Formula  Symmetry  Theory  Result
TlBr5  Cm  r2SCAN+rVV10 shifted to the HSE06 gap  theoretical absorption threshold measured from the band-gap energy 0.32 eV; direct absorption edge (α = 10 μm⁻¹) 3.37 eV; direct absorption coefficient at 589 nm 0.00 per μm; ideal PCE at 0.5 μm absorber thickness (direct transitions only) 5.5 %
Rb<sub>4</sub>P<sub>2</sub>Se<sub>6</sub>·4H<sub>2</sub>O  Pnnm, orthorhombic  r2SCAN shifted to the HSE06 gap  theoretical absorption threshold measured from the band-gap energy 0.76 eV; direct absorption edge (α = 10 μm⁻¹) 3.73 eV; direct absorption coefficient at 589 nm 0.00 per μm; ideal PCE at 0.5 μm absorber thickness (direct transitions only) 5.2 %
Rb<sub>2</sub>TiSeS<sub>2</sub>  Cmcm, orthorhombic  r2SCAN+rVV10 shifted to the HSE06 gap  theoretical absorption threshold measured from the band-gap energy 0.02 eV; direct absorption edge (α = 10 μm⁻¹) 2.22 eV; ideal PCE at 0.5 μm absorber thickness (direct transitions only) 21.6 %
YAuTe<sub>2</sub>  R3m, rhombohedral  r2SCAN+rVV10 shifted to the HSE06 gap  theoretical absorption threshold measured from the band-gap energy 0.18 eV; direct absorption edge (α = 10 μm⁻¹) 2.00 eV; direct absorption coefficient at 589 nm 16 per μm; ideal PCE at 0.5 μm absorber thickness (direct transitions only) 26.1 %
Li<sub>2</sub>NbVOs<sub>2</sub>Ge<sub>2</sub>  P-4m2, tetragonal  r2SCAN shifted to the HSE06 gap  theoretical absorption threshold measured from the band-gap energy 0.81 eV; direct absorption edge (α = 10 μm⁻¹) 1.58 eV; direct absorption coefficient at 589 nm 72 per μm; ideal PCE at 0.5 μm absorber thickness (direct transitions only) 10.7 %
Ba<sub>4</sub>LaRu<sub>3</sub>O<sub>12</sub>  Cm, monoclinic  r2SCAN shifted to the HSE06 gap  theoretical absorption threshold measured from the band-gap energy 0.07 eV; direct absorption edge (α = 10 μm⁻¹) 1.78 eV; direct absorption coefficient at 589 nm 14 per μm; ideal PCE at 0.5 μm absorber thickness (direct transitions only) 26.9 %
Ag6TaVS8  P-4m2  r2SCAN+rVV10 shifted to the HSE06 gap  theoretical absorption threshold measured from the band-gap energy 0.25 eV; direct absorption edge (α = 10 μm⁻¹) 2.64 eV; direct absorption coefficient at 589 nm 0.68 per μm; ideal PCE at 0.5 μm absorber thickness (direct transitions only) 17.3 %
Sr<sub>2</sub>AcPaSb<sub>4</sub>  P2/m, monoclinic  r2SCAN+rVV10 shifted to the HSE06 gap  theoretical absorption threshold measured from the band-gap energy 0.16 eV; direct absorption edge (α = 10 μm⁻¹) 1.13 eV; direct absorption coefficient at 589 nm 36 per μm; ideal PCE at 0.5 μm absorber thickness (direct transitions only) 12.7 %